Calculated properties

Task: estimate the r2SCAN result for hexagonal Fe3ZnGe2 (P6/mmm).
Answer: ρ 7.15 g/cc, cohesive energy Ec 3.86 eV per atom and density of states at the Fermi level 0.438 per eV per atom

Task: estimate the r2SCAN+U result for monoclinic LiCr2Cl6 (C2).
Answer: ρ 2.97 g/cc and energy relative to competing phases 64 meV atom⁻¹

Task: estimate the RPBE result for tetragonal Be2SiS4 (I-42m) (compare: mixture).
Answer: GGA-RPBE atomic volume 17.88 Å^3/atom and RPBE enthalpy of formation ΔHf at 0 K -0.774 eV per atom

Task: estimate the r2SCAN result for portlandite calcium dihydroxide.
Answer: magnetic moment per atom 0.00 μB/atom

Task: estimate the r2SCAN result for tetragonal MnTcF6 (P4_2nm).
Answer: maximal altermagnetic spin-splitting energy 0.17 eV, average altermagnetic spin splitting 0.021 eV and altermagnetic (AM) stabilisation energy ΔE = min(E_non-AM) − min(EAM) 0.9 meV per magnetic atom

Task: estimate the r2SCAN result for orthorhombic LaSnH (Cmcm).
Answer: enthalpy of formation -0.83 eV per atom

Task: estimate the MEAM (force field) result for hcp elemental magnesium (P6_3/mmc) (P = 0.5 GPa) (remark: without LO-TO splitting).
Answer: maximum zone-center phonon frequency (no LO-TO splitting) 254 cm^-1
Measurements on Mg (hcp, P63/mmc) at ambient pressure find a highest zone-centre phonon of 7.23 THz (290 K, Γ3+ mode, from force-constant fit to measured phonon data).

Task: estimate the r2SCAN+D4 result for orthorhombic AlI2Br (Cmc2_1).
Answer: enthalpy of formation -0.88 eV per atom

Task: estimate the LDA force theorem, mean field result for triclinic Cu5F14 (P-1) (transition: Curie).
Answer: Curie point from molecular-field theory with force-theorem exchange constants 280 K

Task: estimate the PBEsol result for tetragonal ScGaAlN3 (I4mm) (+1.5% [110]/[001] shear strain) (remark: doubtful).
Answer: conduction-band effective mass 0.24 mₑ

Task: estimate the PET-OMAD-S (machine-learned potential) result for alpha-sodium cobalt oxide.
Answer: bulk modulus K 152 GPa

Q: What does PBEsol give for AlB2-type yttrium diboride (P6/mmm)?
A: The intrinsic resistivity at 300 K is 12.9 μΩ cm.
In the lab, it shows a resistivity of 39 μΩ cm (298 K).